Computed values

formula  symmetry  functional  remark  net moment [μB per formula unit]
manganese iron silicide (Mn5Fe6Si)  No. 71  GGA-PBEsol  another spin order may be lower  14.77
francisite (BiCu3O2(SeO3)2Cl)  -  r2SCAN+U+rVV10  -  3.0
actinium copper chloride (AcCuCl4)  No. 88  r2SCAN+rVV10  -  0.00
thiospinel CuV2S4  -  r2SCANh  -  3.02